Ba2BiTaO6 (barium bismuth tantalum oxide) (P4/mmm, tetragonal); CHGNet 0.3.0 (machine-learned potential); unit cell volume: 164.2 Å³; number of formula units Z: 1; volume per atom: 16.42 Å³
Sc4MgSi2 (scandium magnesium silicide) (C2/m, monoclinic); r²SCAN; unit cell volume: 296.2 Å³; number of formula units Z: 2
TiS (P63/mmc); HSE06; unit cell volume (Z = 2): 57.64 Å³
Na2CeN2 (sodium cerium nitride) (P-3m1, trigonal); TM (remark: doubtful: the cell isn't fully relaxed); unit cell volume (Z = 1): 75.44 Å³
Nb2N3 (P-4m2); r²SCAN; unit cell volume (5 atoms): 51.40 Å³
RbBiAl2O6 (rubidium bismuth aluminum oxide) (C2/m, monoclinic); r²SCAN+rVV10; unit cell volume (Z = 2): 312.0 Å³
Ni6Si2B (P-62m, hexagonal); r²SCAN; unit cell volume: 90.00 Å³; number of formula units Z: 1
NaAg3HfS4 (sodium silver hafnium sulfide) (P-43m, cubic); GGA-PBEsol; unit cell volume: 217.8 Å³; number of atoms in the cell: 9
Sc2AlCu (P4/mmm); GGA-PBE; unit cell volume (Z = 1): 74.42 Å³
Rb2TiBr4I2 (C2/m, monoclinic); PET-OMAD-S (machine-learned potential); unit cell volume: 615.9 Å³; number of atoms in the cell: 18
Ra2DyBiO6 (radium dysprosium bismuth oxide) (Fm-3m, cubic); r²SCAN; unit cell volume: 654.8 Å³; number of formula units Z: 4
Ba8Mn8O21 (Pm); r²SCAN; unit cell volume (Z = 1): 519.5 Å³
face-centered cubic gold; GGA-PBEsol; unit cell volume (4 atoms): 67.95 Å³
potassium tantalate (R-3, rhombohedral); PET-OMat-S (machine-learned potential); unit cell volume (hexagonal axes, 30 atoms): 474.3 Å³
α-sodium metavanadate; r²SCAN; unit cell volume (Z = 8): 553.6 Å³
YGaO3 (yttrium gallium oxide) (R32, rhombohedral); MACE-MPA-0 (machine-learned potential); unit cell volume (hexagonal axes, 30 atoms): 374.2 Å³